First-principles data

When Zr₇TaNi₈As₈ [Pm, no. 6] is calculated with r²SCAN, the magnetic moment is 0.00 μB per formula unit. We ran r²SCAN on Fe₆H [C2/m, no. 12] and found that its net magnetisation per formula unit is 15.76 μB.